Simulation summary

formula; symmetry; method; result
NbW; Cmme; r2SCAN; "volume of the unit cell 134.6 Å³; number of atoms in the cell 8"
GaN2Zr3; P63/mmc; r²SCANh; "unit cell volume 175.6 Å³; number of atoms in the cell 12; volume per atom 14.63 Å³"
IrO2; P42/mnm; PBEsol; "unit cell volume 63.65 Å³; number of formula units Z 2"
AgF6LiPd2; R3; r2SCAN; "unit cell volume (hexagonal axes, Z = 3) 396.3 Å³; volume per atom 13.21 Å³"
LiAlO2; R-3m; PBE+U; volume of the conventional unit cell (hexagonal axes, Z = 3) 121.9 Å³
tetragonal HfO3Sr; -; LDA; cell volume (20 atoms) 262.1 Å³
Fe2O3; R-3c; PBE; "conventional cell volume (hexagonal axes) 266.8 Å³; number of formula units Z 6; volume per atom 8.895 Å³"
Ca2GaPd2; C2/c; r2SCAN; "unit cell volume 425.8 Å³; number of formula units Z 4"
Pb2SeTe; Pmm2; LDA; "cell volume 119.9 Å³; number of formula units Z 1; volume per atom 29.96 Å³"
Ag2CuSSe3Ta; Cm; r2SCAN; "unit cell volume 429.3 Å³; number of atoms in the cell 16; volume per atom 26.83 Å³"
CNTaV; P63mc; HSE06; "volume of the conventional unit cell 79.28 Å³; number of atoms in the cell 8"
Cl5ORb2W; I4mm; r²SCAN+U+rVV10; cell volume (Z = 2) 471.1 Å³
AcNiSb; F-43m; r2SCAN; "volume of the conventional unit cell 316.0 Å³; number of formula units Z 4"
Ge3Ta5; P4mm; r2SCAN; "conventional cell volume 135.4 Å³; number of formula units Z 1"
In3Sb; Pmmm; r²SCAN+rVV10; unit-cell volume (Z = 1) 106.4 Å³
O6SnTa2; C2/c; r2SCAN; "unit cell volume (Z = 4) 467.0 Å³; volume per atom 12.97 Å³"
CCsN3O6; P21/c; r2SCAN; unit-cell volume (Z = 4) 644.2 Å³
C-type Dy2O3; -; vdW-DF3-opt2; "volume of the unit cell 1190 Å³; number of formula units Z 16; volume per atom 14.88 Å³"
TeZn; P3m1; PET-OMAD-S (machine-learned potential); "cell volume 560.2 Å³; number of formula units Z 10"
BiBr2Cd2O4Y; Pm; MACE-MPA-0 (machine-learned potential); "cell volume V (Z = 1) 225.4 Å³; volume per atom 22.54 Å³"
CdO6Sr2Zn3; P1; r2SCAN; "unit-cell volume 179.6 Å³; number of formula units Z 1"
Ag6Ba2InMg; C2/m; r2SCAN; "unit cell volume 545.0 Å³; number of atoms in the cell 20; volume per atom 27.25 Å³"
chalcopyrite-type P2SiZn; -; PET-MAD-S 1.6+D3(BJ) (machine-learned potential); "volume of the unit cell 298.1 Å³; number of atoms in the cell 16"
layered LiO2V; -; LAK; cell volume (hexagonal axes, 12 atoms) 109.1 Å³
C6H18B3Cl6N3Si3; R3c; LDA; volume of the unit cell (hexagonal axes, Z = 6) 2747 Å³
Mg4O7Zn3; R3m; r2SCAN; "conventional cell volume (hexagonal axes, 42 atoms) 397.8 Å³; volume per atom 9.471 Å³"
MnN4NiTi2; P4/mmm; r2SCAN; "unit-cell volume 74.32 Å³; number of atoms in the cell 8; volume per atom 9.290 Å³"
MoWSe2Te2; P3m1; SCAN+rVV10; "cell volume 136.7 Å³; number of formula units Z 1"
C49 Si2Ti; -; r2SCAN; unit cell volume (12 atoms) 169.9 Å³
Cr2N3Ti2; I4/mmm; PBEsol; volume of the conventional unit cell (14 atoms) 132.3 Å³
Bi2MgO6Sn; R3; r²SCAN+rVV10; "cell volume (hexagonal axes, 30 atoms) 393.6 Å³; volume per atom 13.12 Å³"
Ba15VGe16Si16; P1; r2SCAN; unit cell volume (Z = 1) 1260 Å³